Calculated properties

r2SCAN+rVV10 gives Sc2PBrCl (P3m1) a conventional cell volume of 111.1 Å³, a number of formula units Z of 1 and a volume per atom of 22.21 Å³.
r2SCAN+rVV10 gives Tl2WO4 (P-3m1) a unit cell volume (Z = 2) of 268.9 Å³.